Simulation summary

1. Rh(001)/Al2SiO5(001) interface: r2SCAN+rVV10 with HSE06 band edges electron barrier 3.89 eV